First-principles data

paramontroseite VO2 (Pnma), Mg(V), 1 of 8 replaced by r2SCAN -> energy of substitution -0.06 eV
MnGa2Te3S (P1), at 300 K by r2SCAN+rVV10 -> median mean free path of heat carriers 88 nm, v_median of heat-carrying phonons 1.8 km/s, median lifetime of heat-carrying phonons 43 ps
cubic In2O3, Ba(In), position 8a, x/a = 0, y/b = 0, z/c = 0 by HSE06 (remark: further charges may be stable) -> charge-state transition level (2+/0) referenced to the VBM 0.71 eV, charge-state transition level (2+/0) under the CBM 1.88 eV, charge-state transition level (0/−) referenced to the VBM 0.78 eV, charge-state transition level (0/−) under the CBM 1.82 eV
Cu2Ga2Se3S (C2), (001) surface, ending in Se over Ga, from the bulk band edges by HSE06 -> E_vac − E_CBM 4.17 eV